First-principles data

compound & space group & functional & result \\
\hline
Zn$_{3}$B$_{7}$O$_{13}$F & R3c & r²SCAN & mean on-site interatomic force constant (IFC) for Zn 138 N/m; mean on-site interatomic force constant (IFC) for B 559 N/m; mean on-site interatomic force constant (IFC) for O 436 N/m; mean on-site interatomic force constant (IFC) for F 68 N/m \\
La$_{4}$FeOS$_{6}$ & Cm & r²SCAN & mean on-site interatomic force constant (IFC) for La 122 N/m; mean on-site interatomic force constant (IFC) for Fe 165 N/m; mean on-site interatomic force constant (IFC) for O 114 N/m; mean on-site interatomic force constant (IFC) for S 96 N/m \\
K2V3O8 & P4bm & r²SCAN+U & mean on-site interatomic force constant (IFC) for K 29 N/m; mean on-site interatomic force constant (IFC) for V 723 N/m; mean on-site interatomic force constant (IFC) for O 254 N/m \\
Co5Ga3 & Cmmm & r²SCAN & mean on-site interatomic force constant (IFC) for Co 148 N/m; mean on-site interatomic force constant (IFC) for Ga 162 N/m \\
LaPtSbO$_{6}$ & P312 & r²SCAN & mean on-site interatomic force constant (IFC) for La 147 N/m; mean on-site interatomic force constant (IFC) for Pt 712 N/m; mean on-site interatomic force constant (IFC) for Sb 563 N/m; mean on-site interatomic force constant (IFC) for O 225 N/m \\
hafnium zirconium sulfide (HfZr$_{2}$S$_{6}$) & C2/m & r²SCAN+rVV10 & mean on-site interatomic force constant (IFC) for Hf 184 N/m; mean on-site interatomic force constant (IFC) for Zr 176 N/m; mean on-site interatomic force constant (IFC) for S 132 N/m \\